Simulation summary

With r²SCAN, we obtain for ScPdSn in P-62c a shear modulus of 55.3 GPa, a Young's modulus of 143 GPa, a Poisson ratio of 0.29, a density of 7.70 g/cm³, a hydrostatic bulk modulus of 112 GPa and a universal anisotropy index of 0.28.
Calculations on La2ZnFeO6 in C2/m with r²SCAN yield a shear modulus of 59 GPa and a Young's modulus of 158 GPa.
Calculations on InAsO3 in R3m with r²SCAN yield a shear modulus of 25.1 GPa, a Young's modulus of 68.9 GPa, a Poisson ratio of 0.37, a density of 5.07 g/cm³, a hydrostatic bulk modulus of 81.3 GPa and a universal anisotropy index of 0.96.
With r²SCAN, we obtain for Ti4NbNi4P4 in I4/m a shear modulus of 110 GPa, a Young's modulus of 279 GPa, a Poisson ratio of 0.27, a density of 6.38 g/cm³, a hydrostatic bulk modulus of 201 GPa and a universal anisotropy index of 0.07.
Calculations on C15H11NO4 in P-1 with r2SCAN+rVV10 yield a shear modulus of 6.2 GPa, a Young's modulus of 16.4 GPa, a Poisson ratio of 0.32, a density of 1.58 g/cm³, a hydrostatic bulk modulus of 14.0 GPa and a universal anisotropy index of 1.8.
With r²SCAN, we obtain for Ca5Au2Ge in I4/mcm a shear modulus of 19.7 GPa, a Young's modulus of 50.9 GPa, a Poisson ratio of 0.29, a density of 4.99 g/cm³, a hydrostatic bulk modulus of 40.2 GPa and a universal anisotropy index of 0.75.
Calculations on Sr2PtHfO6 in Fm-3m with r²SCAN yield a shear modulus of 97.0 GPa, a Young's modulus of 248 GPa, a Poisson ratio of 0.28, a density of 8.20 g/cm³, a hydrostatic bulk modulus of 185 GPa and a universal anisotropy index of 0.83.
Calculations on NaCdAs in P-62m with r²SCAN yield a shear modulus of 26 GPa and a Young's modulus of 66 GPa.
With r2SCAN+U, we obtain for ZnMnF4 in P21/c a shear modulus of 33.2 GPa, a Young's modulus of 90.1 GPa, a Poisson ratio of 0.36, a density of 4.41 g/cm³, a hydrostatic bulk modulus of 102 GPa and a universal anisotropy index of 2.2.
Calculations on WIr2Zn in P4/mmm with r²SCAN yield a shear modulus of 144 GPa, a Young's modulus of 367 GPa, a Poisson ratio of 0.27, a density of 18.4 g/cm³, a hydrostatic bulk modulus of 269 GPa and a universal anisotropy index of 0.43.
With r²SCAN, we obtain for HfTiRuIr in F-43m a shear modulus of 37.8 GPa, a Young's modulus of 107 GPa, a Poisson ratio of 0.42, a density of 13.5 g/cm³, a hydrostatic bulk modulus of 215 GPa and a universal anisotropy index of 6.0.
Calculations on Ba2Ga in Pnma with r2SCAN+rVV10 yield a shear modulus of 8 GPa and a Young's modulus of 21 GPa.
With r²SCAN, we obtain for Sr4CaFe2O6S2 in P-4m2 a shear modulus of 38.2 GPa, a Young's modulus of 99.8 GPa, a Poisson ratio of 0.31, a density of 4.33 g/cm³, a hydrostatic bulk modulus of 85.3 GPa and a universal anisotropy index of 0.71.
Calculations on Mg2IrPd in P4/mmm with r²SCAN yield a shear modulus of 65.4 GPa, a Young's modulus of 168 GPa, a Poisson ratio of 0.29, a density of 9.56 g/cm³, a hydrostatic bulk modulus of 132 GPa and a universal anisotropy index of 0.52.
Calculations on LaY2Al3 in P4/mmm with r²SCAN yield a shear modulus of 35.6 GPa, a Young's modulus of 89.2 GPa, a Poisson ratio of 0.25, a density of 4.44 g/cm³, a hydrostatic bulk modulus of 59.9 GPa and a universal anisotropy index of 2.9.
With r²SCAN, we obtain for TlCa2Pb2Te5 in I4/mmm a shear modulus of 20 GPa and a Young's modulus of 52 GPa.
With r²SCAN, we obtain for tungsten digermanide in P6222 a shear modulus of 109 GPa and a Young's modulus of 274 GPa.
Calculations on EuRhAl4Si2 in P4/mmm with r²SCAN yield a shear modulus of 55.8 GPa, a Young's modulus of 141 GPa, a Poisson ratio of 0.26, a density of 4.86 g/cm³, a hydrostatic bulk modulus of 99.1 GPa and a universal anisotropy index of 0.13.
With r²SCAN, we obtain for Y3ScIr4 in P4/mmm a shear modulus of 53.7 GPa, a Young's modulus of 144 GPa, a Poisson ratio of 0.34, a density of 11.8 g/cm³, a hydrostatic bulk modulus of 147 GPa and a universal anisotropy index of 0.29.
With r²SCAN, we obtain for Mn4FeGe in C2/m a shear modulus of 43 GPa and a Young's modulus of 112 GPa.
Calculations on Y8ZnTe4S3 in R-3m with r2SCAN+rVV10 yield a shear modulus of 40.8 GPa, a Young's modulus of 103 GPa, a Poisson ratio of 0.27, a density of 5.66 g/cm³, a hydrostatic bulk modulus of 73.8 GPa and a universal anisotropy index of 1.4.
With r2SCAN+U, we obtain for ZrVO3 in R-3 a shear modulus of 66 GPa and a Young's modulus of 175 GPa.
With r²SCAN, we obtain for Y3Ni8Ir in R-3m a shear modulus of 61.0 GPa, a Young's modulus of 162 GPa, a Poisson ratio of 0.32, a density of 8.86 g/cm³, a hydrostatic bulk modulus of 154 GPa and a universal anisotropy index of 0.25.
Calculations on Ba10V6O25 in P-6 with r²SCAN yield a shear modulus of 26 GPa and a Young's modulus of 68 GPa.